compound; symmetry; case; method; remark; result
Ir5In2Sn5; I4mm; -; DFT-r2SCAN; -; "average Bader volume of Ir 21.5 Å3; average Bader volume of In 17.9 Å3; average Bader volume of Sn 19.2 Å3"
LaFe2SiN; Cmcm; -; DFT-r2SCAN; -; "G 84.4 GPa; elastic modulus 208 GPa; Poisson ratio 0.23; crystal density 6.50 g/cm3; modulus of hydrostatic compression 130 GPa; universal elastic anisotropy index 0.23"
C10H11NO3S; P-1; -; r2SCAN+rVV10; -; "b-axis hole effective mass 2.3 m_e; mh* (27° from a) 18 m_e"
NaTl2Sc3F12; R-3m; -; DFT-r2SCAN; -; "mean Bader charge on sodium atoms 0.92 e; mean Bader charge on thallium atoms 0.90 e; mean Bader charge on scandium atoms 2.25 e; mean Bader charge on fluorine atoms -0.79 e"
Hf2ZrSe4S2; Cm; -; DFT-PBEsol; -; volume 23.8 Å^3/atom
Sn4Pb; P-3m1; on the lattice of In4Pb; DFT-PBEsol; -; "average nearest-neighbor distance 3.280 Å; avg. NN distance at the Sn site (12 neighbors) 3.344 Å"
L12 ZrRh3; Pm-3m; -; PBE0; -; bulk modulus 240 GPa
SrCa4Se5; C2/m; -; r2SCAN+rVV10; -; "G 35.5 GPa; elastic modulus 86.9 GPa; Poisson ratio 0.22; crystal density 4.00 g/cm3; modulus of hydrostatic compression 52.1 GPa; universal elastic anisotropy index 0.44"
ScTiCu; P4/nmm; -; DFT-r2SCAN; -; volume 17.4 Å^3/atom
K2LiVCl6; Fm-3m; -; r2SCAN+U; -; electron effective mass 12.00 m_e
Dy4Zr3O12; P-1; -; r2SCAN shifted to the HSE06 gap; -; "refractive index in the long-wavelength limit 1.99; high-frequency dielectric constant ε∞ 3.96; RI at 589 nm 2.02; Δn (long-wavelength limit) 0.043; Δn(589 nm) 0.046; Abbe coefficient 44"
Ga7N3As4; R3; neutral V_Ga (site 3 of 3), 42-atom cell, from the pure elements; MACE-MPA-0+D3(BJ) (machine-learned potential); -; formation enthalpy 2.01 eV
Na3FeS3; P2_1/c; at 300 K; DFT-r2SCAN; -; "a-axis phonon thermal conductivity κph 0.87 W/(m K); lattice thermal conductivity κl in the b direction 0.91 W/(m K); c-axis lattice thermal conductivity 0.83 W/(m K)"
Rb2AuCl; Fm-3m; -; EV93; -; hole conductivity effective mass (directional harmonic mean) 1.591 m_e
film of Mo2N(001) on FeGa3(001); -; -; r2SCAN+rVV10; this method failed a lab check: work of separation; work of interfacial separation 2.91 J/m²
HgZn3Se2Te2; R3m; -1% uniaxial strain along [1-100]; DFT-r2SCAN; -; "ΔE vs. the undeformed cell 0.483 meV per atom; σ (uniaxial, tension positive) -0.561 GPa"